Simulation summary

In substituting for Sn (In_Sn) in Cd2HfSnO6 in R3, #146 (1 in every 4 substituted) was studied in DFT (r2SCAN), where its lattice constant a equals 5.542 Å, its lattice constant c equals 14.32 Å, its mean distance from the doped site to its 6 nearest neighbours equals 2.152 Å and its change in volume per atom equals 1.042 %. NbFeSb half-Heusler was studied in HSE06, corrected for spin-orbit coupling, where its theoretical least direct gap equals 2.15 eV. Within r2SCAN+rVV10, PtSnSe4 in C2/m is found to have a rms displacement along one axis at 0 K (Pt) of 0.029 Å, a rms displacement along one axis at 0 K (Sn) of 0.037 Å and a rms displacement along one axis at 0 K (Se) of 0.040 Å. cubic antiperovskite K3OI(100) on tetragonal Rb2HgO2(110) was studied in r2SCAN+rVV10 with HSE06 band edges, where its valence offset (film less substrate) equals 1.83 eV and its conduction offset (film less substrate) equals 0.79 eV. orthorhombic CaFeO3 was studied in r2SCAN+U, where its plasma frequency equals 2.79 eV, its rms Fermi velocity equals 5.26 ×10⁵ m/s, its resistivity times mean free path equals 35.7 ×10⁻¹⁶ Ω m², its lowest plasma frequency equals 2.76 eV, its highest plasma frequency equals 2.83 eV and its resistivity times mean free path along best axis equals 34.6 ×10⁻¹⁶ Ω m². Conduction electrons in Zn2NI in Pnma, #62 was studied in r2SCAN + spin-orbit coupling, where its highest power factor over relaxation time (300 K) equals 1.8 ×10¹⁰ W/(m K² s), its highest power factor over relaxation time (600 K) equals 5.0 ×10¹⁰ W/(m K² s) and its highest power factor over relaxation time (900 K) equals 9.0 ×10¹⁰ W/(m K² s). Ta3V2Si3B in P63/mcm was studied in DFT (LDA), where its shear modulus equals 154 GPa and its Young's modulus equals 382 GPa. C5H12ClN in P21/c, #14 was studied in r2SCAN+rVV10, where its energy above hull equals 97 meV/atom, its cohesive energy equals 4.09 eV/atom and its density equals 1.22 g/cm³. Within DFT (r2SCAN), TcBe8Al3 in P3m1, #156 is found to have a field gradient Vzz (Tc) of 5.13 ×10²¹ V/m², a field gradient's asymmetry (Tc) of 0.00, a quadrupole coupling size (Tc) of 16.0 MHz and a highest NQR line (Tc) of 2.67 MHz. Y8RhGa3 in P63mc was studied in DFT (r2SCAN), where its mean Bader basin volume (Y) equals 19.2 Å³, its mean Bader basin volume (Rh) equals 39.3 Å³ and its mean Bader basin volume (Ga) equals 38.8 Å³. AlB2-type TaB2 in P6/mmm, #191 was studied in DFT (r2SCAN), where its states at Fermi level with spin-orbit coupling equals 0.31 per eV per atom and its cohesive energy with spin-orbit coupling equals 7.30 eV/atom. In the lab, TaB2 (P6/mmm) shows a cohesive energy of 502.9 kcal/mol (derived from the formation enthalpy). Positive charge carriers (holes) in AgF in P63/mmc, #194 was studied in r2SCAN + spin-orbit coupling (remark: The undoped crystal's own electrons and holes change the coefficient by 10 μV/K or more up to 10¹⁹ per cm³ at 300 K, up to 10²⁰ at 600 K and up to 10²¹ at 900 K, and the second set's often at heavier doping and lower temperature too. Those values, of which some even have their sign reversed, hang on the gap, and on giving electrons and holes the same relaxation time. r2SCAN usually makes a gap too narrow. HSE06 gives these bands a gap of 1.43 eV), where its Seebeck coefficient at 300 K (doping 1e+18 per cm³) equals -133 μV/K, its Seebeck coefficient at 300 K (doping 1e+19 per cm³) equals 241 μV/K, its Seebeck coefficient at 300 K (doping 1e+20 per cm³) equals 360 μV/K and its Seebeck coefficient at 300 K (doping 1e+21 per cm³) equals 182 μV/K. Within r2SCANh, Ga5In3N8 in P3m1 is found to have a theoretical smallest direct gap of 1.333 eV. LiDyP4O12 in C2/c, #15 (absolute temperature 300 K) was studied in DFT (r2SCAN), where its lattice thermal conductivity equals 2.9 W/(m K), its isotopically pure lattice thermal conductivity equals 2.9 W/(m K), its lattice thermal conductivity in 100 nm grains equals 2.2 W/(m K), its lattice thermal diffusivity equals 1.4 mm²/s, its isochoric heat capacity equals 2.12 MJ/(m³ K) and its heat capacity weighted anharmonic linewidth percent of frequency equals 1.7. HfTaIn4 in P4/mmm, #123 ((001) plane strained biaxially by -1%) was studied in DFT-PBEsol, where its density of states within about 0.2 eV of the Fermi level equals 0.426 states/eV per atom, its energy relative to the unstrained cell equals 2.567 meV/atom and its mean in-plane stress, positive in tension equals -1.976 GPa. Within DFT (r2SCAN), La2CuAgSi2 in P-6m2, #187 is found to have a mean Bader basin volume (La) of 22.5 Å³, a mean Bader basin volume (Cu) of 18.3 Å³, a mean Bader basin volume (Ag) of 22.5 Å³ and a mean Bader basin volume (Si) of 25.1 Å³.